Computed values

[PBE disordered spins, mean field] hexagonal MnFeP (P-62m), transition: Curie: mean-field Curie temperature from disordered local moments = 820 K